Calculated properties

Task: estimate the HSE06 + SOC result for p-type carriers in Zn2SeS (P3m1).
Answer: largest ratio of power factor to scattering time at 300 K 5.5 ×10¹⁰ W/(m K² s), largest ratio of power factor to scattering time at 600 K 17 ×10¹⁰ W/(m K² s) and largest ratio of power factor to scattering time at 900 K 34 ×10¹⁰ W/(m K² s)

Q: What does r2SCAN + SOC give for AcCrPoO6 (P-31c)?
A: The local orbital moment on Cr with [0.07 0 1] as the spin quantisation axis is -0.030 Bohr magnetons and the μ_orb of Cr (spins ∥ [120]) is -0.034 Bohr magnetons.